Computed values

r²SCAN with spin–orbit coupling run on GaFeMn4 (space group C2/m, #12) finished: magnetic anisotropy energy density = 0.32 MJ/m³, MAE = 0.032 meV per magnetic atom
r2SCAN meta-GGA run on Au3Y3Sb4 (space group I-43d, #220) finished: elastic tensor component C11 = 141 GPa, elastic tensor component C12 = 58.6 GPa, elastic tensor component C44 = 43.3 GPa
r2SCAN meta-GGA run on V2CrPd (space group P4/mmm) finished: Vzz at the V nucleus = 1.33 ×10²¹ V/m², V-site field-gradient asymmetry parameter = 0.00, V quadrupolar coupling magnitude = 1.68 MHz, highest ν_NQR(V) = 0.359 MHz, Vzz at the Cr nucleus = 2.26 ×10²¹ V/m², Cr-site field-gradient asymmetry parameter = 0.00
SevenNet-0 (machine-learned potential) run on Zn2Mg3Se2Te3 (space group Imm2, #44) finished: softest optical mode frequency at q = 0 (negative if unstable) = 36.89 1/cm